crystal & symmetry & functional & remark & formation energy [eV/atom] & measured \\
\hline
hexagonal nickel silicide Ni2Si3 & P63/mmc & hybrid DFT (HSE06) & doubtful: it includes the strain energy of another functional's geometry & -0.40 & - \\
B33 PtZr & - & optB88-vdW & - & -1.16 & formation enthalpy = -190 kJ/mol \\
nantokite (ClCu) & - & revPBE+D3 & - & -0.29 & formation enthalpy = -33 kcal/mol, or -0.716 eV/atom (298 K) \\
tetragonal calcium aluminum oxide Ca12Al14O33 & I-4 & hybrid DFT (HSE06) & - & -3.14 & Ca12Al14O33 (I-43d): formation enthalpy = -19430 kJ/mol (298 K) \\
monoclinic MnO8P2 & C2/c & r2SCAN+U & - & -1.92 & - \\
Y6Mg5In & Cmmm & DFT (r2SCAN) & - & -0.22 & - \\
tetragonal barium palladium zinc germanide Ba2PdZn3Ge4 & P-4m2 & DFT (r2SCAN) & - & -0.47 & - \\
hexagonal scandium carbide ScC8 & P6/mmm & DFT (r2SCAN) & - & 0.01 & - \\
hexagonal C2SV4Zn & P-6m2 & DFT (r2SCAN) & - & -0.67 & - \\
orthorhombic samarium titanium oxide Sm2TiO5 & Pnma & DFT (r2SCAN) & - & -3.69 & - \\
tetragonal SrLaY2Co intermetallic & P4/mmm & DFT (r2SCAN) & - & 0.04 & - \\
orthorhombic BaOSZn & Cmcm & DFT (r2SCAN) & - & -2.06 & - \\